Computed values

When In2GaP3 (space group P3m1) is calculated with MACE-MPA-0 (machine-learned potential), the unit cell volume is 149.0 Å³ and the number of atoms in the cell is 6.

We ran r2SCAN+U on CrO (space group P2/c) and found that its unit cell volume (8 atoms) is 92.00 Å³.

We ran HSE06 on Cd3LiCsO4 (space group Cm) and found that its unit cell volume is 289.3 Å³ and its number of atoms in the cell is 18.

When TiSn3SSe7 (space group Cm) is calculated with rev-vdW-DF2, the unit cell volume is 620.2 Å³, the number of formula units Z is 2 and the volume per atom is 25.84 Å³.

We ran PET-MAD-S 1.6 (machine-learned potential) on Na2RbCsS2 (space group P4mm) and found that its unit cell volume is 173.2 Å³ and its number of formula units Z is 1.

When Cu3C (space group R-3c) is calculated with MACE-MPA-0 (machine-learned potential), the unit cell volume (hexagonal axes, 24 atoms) is 273.1 Å³.

When PdPtZr2 (space group Amm2) is calculated with MACE-MPA-0 (machine-learned potential), the unit cell volume (8 atoms) is 154.3 Å³.

We ran r2SCAN on Mo4IrPt2Ag (space group Pmm2) and found that its unit cell volume (8 atoms) is 122.2 Å³.

When B15PN16 (space group C2) is calculated with HSE06+D3, the unit cell volume (Z = 4) is 1153 Å³.

We ran PBEsol on TiHfPb2O6 (space group P4/mmm) and found that its unit cell volume is 130.4 Å³ and its number of formula units Z is 1.

We ran r2SCAN+rVV10 on HgRb2Br4 (space group P2_1) and found that its unit cell volume (14 atoms) is 513.4 Å³ and its volume per atom is 36.67 Å³.

When NaSr2IO6 (space group P21/c) is calculated with HSE06, the unit cell volume is 274.6 Å³ and the number of formula units Z is 2.

We ran PBEsol on Cd4Pb2SSe5 (space group P3m1) and found that its unit cell volume is 363.9 Å³ and its number of atoms in the cell is 12.

We ran PBEsol on NaKB2O4 (space group R32) and found that its unit cell volume (hexagonal axes) is 916.6 Å³ and its number of formula units Z is 9.

When In2NSb (space group P-4m2) is calculated with LDA, the unit cell volume is 92.76 Å³, the number of atoms in the cell is 4 and the volume per atom is 23.19 Å³.

We ran PET-OMAD-S (machine-learned potential) on Pt4Ta3 (space group I4/mmm) and found that its unit cell volume (Z = 2) is 226.9 Å³ and its volume per atom is 16.21 Å³.